DFT-r2SCAN predicts that Al3 Mo1 Ru4 (P4/mmm) has an energy above hull of 0.0 meV/atom, a cohesive energy of 5.83 eV/atom, a states at Fermi level of 0.32 per eV per atom, an unenhanced Sommerfeld coefficient of 6.08 mJ/(mol K²) and a density of 8.84 g/cm³.
PBEsol+DMFT gives Al1 Ta1 V1 (Imma) an electronic heat capacity coefficient γ of 6.672 mJ/(mol K²).
PBEsol+DMFT gives C1 N5 Nb6 (P-6m2) an electronic heat capacity coefficient γ of 8.68 mJ/(mol K²).
DFT-r2SCAN predicts that LaZrF7 (P21) has a vibrational entropy (50 K) of 27.9 J/(mol K), a vibrational entropy (100 K) of 85.5 J/(mol K), a vibrational entropy (200 K) of 185.4 J/(mol K), a vibrational entropy (298 K) of 258.3 J/(mol K), a vibrational entropy (600 K) of 403.2 J/(mol K) and a vibrational entropy (1000 K) of 514.8 J/(mol K).
DFT-r2SCAN predicts that In3 Mg12 Sn1 (P4/mmm) has an energy above hull of 14 meV/atom, a cohesive energy of 2.05 eV/atom, a states at Fermi level of 0.38 per eV per atom, an unenhanced Sommerfeld coefficient of 14.4 mJ/(mol K²), a density of 3.53 g/cm³ and a formation energy with spin-orbit coupling of -0.120 eV/atom.
r2SCAN+U predicts that SrFe(PO4)F2 (P21/c) has an isochoric heat capacity (50 K) of 29.7 J/(mol K), an isochoric heat capacity (100 K) of 74.7 J/(mol K), an isochoric heat capacity (200 K) of 133.2 J/(mol K), an isochoric heat capacity (298 K) of 163.8 J/(mol K), an isochoric heat capacity (600 K) of 201.6 J/(mol K) and an isochoric heat capacity (1000 K) of 215.1 J/(mol K).
PBEsol+DMFT gives an Al2 Co1 Ta1(110) slab (P4/mmm) (thickness t = 8.0 Å) an electronic heat capacity coefficient γ of 16.320 mJ/(mol K²).
r2SCAN+rVV10 predicts that Ag2 Cd1 S2 Se2 Sn1 (Fmm2) has an isochoric heat capacity (50 K) of 84.8 J/(mol K), an isochoric heat capacity (100 K) of 136.8 J/(mol K), an isochoric heat capacity (200 K) of 177.6 J/(mol K), an isochoric heat capacity (298 K) of 188.8 J/(mol K), an isochoric heat capacity (600 K) of 196.8 J/(mol K) and an isochoric heat capacity (1000 K) of 198.4 J/(mol K).
DFT-r2SCAN predicts that Ag6ZnGa5 (C2/m) has an energy above hull of 64 meV/atom, a cohesive energy of 2.70 eV/atom, a states at Fermi level of 0.31 per eV per atom, an unenhanced Sommerfeld coefficient of 8.8 mJ/(mol K²) and a density of 8.72 g/cm³.
DFT-r2SCAN gives Mo1 Ni2 Pt1 (Pnma) an energy above hull of 0.0 meV/atom, a cohesive energy of 5.35 eV/atom, a states at Fermi level of 0.76 per eV per atom, an unenhanced Sommerfeld coefficient of 7.16 mJ/(mol K²), a density of 13.22 g/cm³ and a formation energy with spin-orbit coupling of -0.191 eV/atom.
r2SCAN+U predicts that B1 Bi1 Cr1 O5 (C2/c) has an energy above hull of 101 meV/atom, a states at Fermi level of 0.17 per eV per atom, an unenhanced Sommerfeld coefficient of 3.12 mJ/(mol K²), a density of 7.07 g/cm³ and a formation energy with spin-orbit coupling of -1.927 eV/atom.
r2SCAN+rVV10 gives amorphous As16Se48S26Te10 (remark: a learned potential made the glass) a vibrational entropy at 300 K of 4.98 k_B per atom and a zero-point energy of 28.6 meV/atom.
PBEsol+DMFT gives TiAl2 (P2/m) an electronic heat capacity coefficient γ of 4.881 mJ/(mol K²).
DFT-r2SCAN predicts that Al2 La5 Rh3 (I2<sub>1</sub>3) has an energy above hull of 0.0 meV/atom, a cohesive energy of 5.03 eV/atom, a states at Fermi level of 0.98 per eV per atom, an unenhanced Sommerfeld coefficient of 23.1 mJ/(mol K²) and a density of 6.96 g/cm³.
DFT-r2SCAN gives Ca1 Mg1 O7 Si2 Sr1 (P2<sub>1</sub>) an isochoric heat capacity (50 K) of 35 J/(mol K), an isochoric heat capacity (100 K) of 90 J/(mol K), an isochoric heat capacity (200 K) of 163 J/(mol K), an isochoric heat capacity (298 K) of 208 J/(mol K), an isochoric heat capacity (600 K) of 265 J/(mol K) and an isochoric heat capacity (1000 K) of 286 J/(mol K).
DFT-r2SCAN gives YIr2Zn3 (P6/mmm) an energy above hull of 0.0 meV/atom, a cohesive energy of 4.37 eV/atom, a states at Fermi level of 0.32 per eV per atom, an unenhanced Sommerfeld coefficient of 4.56 mJ/(mol K²), a density of 10.98 g/cm³ and a formation energy with spin-orbit coupling of -0.561 eV/atom.
Experiment gives NiS2 (Pa-3) a heat capacity of 70.6 J/(mol K) (298 K). DFT-r2SCAN predicts that pyrite-type nickel disulfide (NiS2) has an isochoric heat capacity (50 K) of 8.7 J/(mol K), an isochoric heat capacity (100 K) of 32.1 J/(mol K), an isochoric heat capacity (200 K) of 57.0 J/(mol K), an isochoric heat capacity (298 K) of 65.7 J/(mol K), an isochoric heat capacity (600 K) of 72.3 J/(mol K) and an isochoric heat capacity (1000 K) of 73.8 J/(mol K).
DFT-r2SCAN gives chalcopyrite ZnSnN2 (I-42d) an isochoric heat capacity (50 K) of 14.0 J/(mol K), an isochoric heat capacity (100 K) of 34.4 J/(mol K), an isochoric heat capacity (200 K) of 60.0 J/(mol K), an isochoric heat capacity (298 K) of 75.6 J/(mol K), an isochoric heat capacity (600 K) of 92.4 J/(mol K) and an isochoric heat capacity (1000 K) of 96.8 J/(mol K).
Experiment gives Nb3 Te4 (P63/m) a Sommerfeld coefficient of 18.69 mJ/(mol K²). DFT-r2SCAN gives Nb3 Te4 (C2/m) an energy above hull of 56 meV/atom, a cohesive energy of 4.56 eV/atom, a states at Fermi level of 0.16 per eV per atom, an unenhanced Sommerfeld coefficient of 2.73 mJ/(mol K²), a density of 7.52 g/cm³ and a formation energy with spin-orbit coupling of -0.495 eV/atom.
PBEsol+DMFT gives Co1 Ga1 Hf1 Rh1 (F-43m) an electronic heat capacity coefficient γ of 20.456 mJ/(mol K²).
r2SCAN+rVV10 gives La<sub>0.49</sub>Hf<sub>0.31</sub>Al<sub>0.2</sub>O<sub>1.66</sub> glass (remark: a learned potential made the glass) a vibrational entropy at 300 K of 2.68 k_B per atom and a zero-point energy of 62.7 meV/atom.
DFT-r2SCAN predicts that Fe5 Ta1 (F-43m) has an energy above hull of 0.0 meV/atom, a cohesive energy of 5.26 eV/atom, a states at Fermi level of 0.58 per eV per atom, an unenhanced Sommerfeld coefficient of 8.16 mJ/(mol K²), a density of 9.98 g/cm³ and a formation energy with spin-orbit coupling of -0.044 eV/atom.
DFT-r2SCAN gives Ag1 Sc1 Se2 (P-42<sub>1</sub>m) an entropy at 298.15 K of 158.48 J/(mol K).
PBEsol+DMFT predicts that Fe1 Ge1 O1 S1 (P2<sub>1</sub>2<sub>1</sub>2<sub>1</sub>) has an electronic heat capacity coefficient γ of 16.816 mJ/(mol K²).